Crystal	Space group	Functional	Mean atomic volume [Å³/atom]
Ba₃Pt₂	R-3m, rhombohedral	r²SCAN+rVV10	40